## As1 Ir1 La1 [No. 109]
r2SCAN results
conventional cell volume (12 atoms): 265.9 Å³
volume per atom: 22.16 Å³